Q: What does LDA give for CdNiMg$_{2}$ in Fm$\bar{3}$m?
A: The elastic stiffness c44 is 64.70 GPa and the Poisson's ratio (Voigt–Reuss–Hill average) is 0.333.

Task: estimate the HSE06 result for AgTaO3 in Pm-3m.
Answer: elastic stiffness c44 73.07 GPa, Poisson's ratio (Voigt–Reuss–Hill average) 0.299, polycrystalline P-wave velocity 6.378 km s⁻¹, v$_{t}$ (polycrystal) 3.417 km s⁻¹ and elastic Debye temperature θ$_{D}$ 490.9 K

Q: What does MACE-MPA-0 (machine-learned potential) give for GdNiGa4Ge2 in R-3m?
A: The elastic stiffness c44 is 23.65 GPa, the Poisson's ratio (Voigt–Reuss–Hill average) is 0.314, the polycrystalline P-wave velocity is 3.930 km s⁻¹, the v$_{t}$ (polycrystal) is 2.046 km s⁻¹ and the elastic Debye temperature θ$_{D}$ is 254.6 K.

Task: estimate the PET-MAD-S 1.6 (machine-learned potential) result for LaScRhSi2 in I-4m2.
Answer: elastic stiffness c44 37.10 GPa and Poisson's ratio (Voigt–Reuss–Hill average) 0.350

Task: estimate the Stillinger-Weber (force field) result for Zn$_{4}$SSe$_{2}$Te in P3m1.
Answer: elastic stiffness c44 27.76 GPa, Poisson's ratio (Voigt–Reuss–Hill average) 0.321, polycrystalline P-wave velocity 5.069 km s⁻¹, v$_{t}$ (polycrystal) 2.604 km s⁻¹ and elastic Debye temperature θ$_{D}$ 302.4 K

Q: What does MACE-MPA-0+D3(BJ) (machine-learned potential) give for CrCs$_{4}$Te$_{4}$ in I$\bar{4}$2m?
A: The elastic stiffness c44 is 5.76 GPa, the Poisson's ratio (Voigt–Reuss–Hill average) is 0.274, the polycrystalline P-wave velocity is 2.400 km s⁻¹, the v$_{t}$ (polycrystal) is 1.339 km s⁻¹ and the elastic Debye temperature θ$_{D}$ is 122.6 K.

Task: estimate the MACE-MPA-0 (machine-learned potential) result for Mg$_{5}$Cd$_{3}$S$_{4}$Se$_{4}$ in P3m1.
Answer: elastic stiffness c44 13.55 GPa, Poisson's ratio (Voigt–Reuss–Hill average) 0.352, polycrystalline P-wave velocity 4.427 km s⁻¹, v$_{t}$ (polycrystal) 2.118 km s⁻¹ and elastic Debye temperature θ$_{D}$ 238.3 K

Q: What does SevenNet-l3i5 (machine-learned potential) give for CdLi$_{5}$Y$_{4}$La$_{2}$ in I4/mmm?
A: The elastic stiffness c44 is 15.78 GPa, the Poisson's ratio (Voigt–Reuss–Hill average) is 0.356, the polycrystalline P-wave velocity is 3.442 km s⁻¹, the v$_{t}$ (polycrystal) is 1.628 km s⁻¹ and the elastic Debye temperature θ$_{D}$ is 181.2 K.

Q: What does PBEsol give for Pd$_{2}$La$_{2}$O$_{7}$ in Fd$\bar{3}$m?
A: The elastic stiffness c44 is 87.80 GPa, the Poisson's ratio (Voigt–Reuss–Hill average) is 0.318, the polycrystalline P-wave velocity is 6.289 km s⁻¹, the v$_{t}$ (polycrystal) is 3.248 km s⁻¹ and the elastic Debye temperature θ$_{D}$ is 461.1 K.

Q: What does SevenNet-l3i5 (machine-learned potential) give for CuPdHf in I4mm?
A: The elastic stiffness c44 is 43.85 GPa and the Poisson's ratio (Voigt–Reuss–Hill average) is 0.387.

Q: What does HSE06 give for Cu$_{2}$Pt$_{3}$Ca in P6/mmm?
A: The elastic stiffness c44 is 53.82 GPa, the Poisson's ratio (Voigt–Reuss–Hill average) is 0.297, the polycrystalline P-wave velocity is 4.400 km s⁻¹, the v$_{t}$ (polycrystal) is 2.365 km s⁻¹ and the elastic Debye temperature θ$_{D}$ is 305.2 K.

In experiments on NbC (Fm-3m), the C44 is 150 GPa (rock salt, single crystal), the Poisson's ratio is 0.21 (fcc) and the Debye temperature is 742 K (from elastic constants, per gram-atom of alloy).
Task: estimate the PBEsol result for rock salt NbC in Fm$\bar{3}$m.
Answer: elastic stiffness c44 174.3 GPa, Poisson's ratio (Voigt–Reuss–Hill average) 0.227, polycrystalline P-wave velocity 8.772 km s⁻¹, v$_{t}$ (polycrystal) 5.216 km s⁻¹ and elastic Debye temperature θ$_{D}$ 773.3 K

Task: estimate the PBEsol result for KAg2TlSe2 in P-3m1.
Answer: elastic stiffness c44 14.85 GPa, Poisson's ratio (Voigt–Reuss–Hill average) 0.300, polycrystalline P-wave velocity 2.958 km s⁻¹, v$_{t}$ (polycrystal) 1.582 km s⁻¹ and elastic Debye temperature θ$_{D}$ 178.2 K

Task: estimate the r2SCAN result for Ti$_{2}$MgHfSb$_{2}$ in I4mm.
Answer: elastic stiffness c44 24.77 GPa, Poisson's ratio (Voigt–Reuss–Hill average) 0.323, polycrystalline P-wave velocity 4.445 km s⁻¹, v$_{t}$ (polycrystal) 2.275 km s⁻¹ and elastic Debye temperature θ$_{D}$ 274.8 K

Task: estimate the SevenNet-l3i5 (machine-learned potential) result for Fe$_{2}$CeBaO$_{6}$ in P4/mmm.
Answer: elastic stiffness c44 73.76 GPa, Poisson's ratio (Voigt–Reuss–Hill average) 0.279, polycrystalline P-wave velocity 5.928 km s⁻¹, v$_{t}$ (polycrystal) 3.283 km s⁻¹ and elastic Debye temperature θ$_{D}$ 469.2 K

Task: estimate the SevenNet-l3i5 (machine-learned potential) result for SmLiTe$_{2}$ in R$\bar{3}$m.
Answer: elastic stiffness c44 9.38 GPa, ω$_{max}$(Γ) of the simulation cell 193.0 cm^-1, Poisson's ratio (Voigt–Reuss–Hill average) 0.327, polycrystalline P-wave velocity 2.968 km s⁻¹, v$_{t}$ (polycrystal) 1.506 km s⁻¹ and elastic Debye temperature θ$_{D}$ 162.5 K

Q: What does PET-OMat-S (machine-learned potential) give for Ni$_{4}$Y$_{2}$MgSi$_{3}$ in P$\bar{4}$m2?
A: The elastic stiffness c44 is 56.11 GPa, the Poisson's ratio (Voigt–Reuss–Hill average) is 0.336, the polycrystalline P-wave velocity is 5.698 km s⁻¹, the v$_{t}$ (polycrystal) is 2.832 km s⁻¹ and the elastic Debye temperature θ$_{D}$ is 379.0 K.

Q: What does PET-OMAD-S+D3(BJ) (machine-learned potential) give for ZnAs$_{2}$Te in R3m?
A: The elastic stiffness c44 is 26.72 GPa and the Poisson's ratio (Voigt–Reuss–Hill average) is 0.309.

Task: estimate the HSE06 result for NiMn$_{4}$C$_{2}$As in P$\bar{6}$m2 (remark: doubtful).
Answer: elastic stiffness c44 36.58 GPa, Poisson's ratio (Voigt–Reuss–Hill average) 0.309, polycrystalline P-wave velocity 5.282 km s⁻¹, v$_{t}$ (polycrystal) 2.775 km s⁻¹ and elastic Debye temperature θ$_{D}$ 402.1 K

Q: What does EAM (force field) give for CuZrMg in P4/nmm (remark: doubtful: it relaxed to a cell whose proportions differ from the given one's by over 8%)?
A: The elastic stiffness c44 is 43.45 GPa, the Poisson's ratio (Voigt–Reuss–Hill average) is 0.305, the polycrystalline P-wave velocity is 4.374 km s⁻¹, the v$_{t}$ (polycrystal) is 2.316 km s⁻¹ and the elastic Debye temperature θ$_{D}$ is 287.7 K.